First-principles data

CdBe4S2Se3 in Imm2 | SCAN+rVV10 | cell volume V (Z = 2): 355.1 Å³
PbSnTl₂Te₃ in Cm | HSE06 hybrid DFT | unit cell volume (14 atoms): 512.6 Å³
C6H16O14 in P-1 | PET-MAD-S 1.6+D3(BJ) (machine-learned potential) | cell volume V (36 atoms): 259.9 Å³ | volume per atom: 7.220 Å³
Cd4SSe2Te in Cm | r2SCAN meta-GGA | cell volume V: 470.2 Å³ | number of formula units Z: 2 | volume per atom: 29.39 Å³
NiMnBaF₇ in C2 | PBE+U | unit cell volume: 548.4 Å³ | number of formula units Z: 4
CsInTeO₃BrCl in P2₁/c | r2SCAN meta-GGA | volume of the unit cell (32 atoms): 787.2 Å³
A15 SnV₃ in Pm-3n | MACE-MPA-0 (machine-learned potential) | cell volume (Z = 2): 122.3 Å³
WMnAl in I4mm | LAK | cell volume (Z = 2): 82.21 Å³ | volume per atom: 13.70 Å³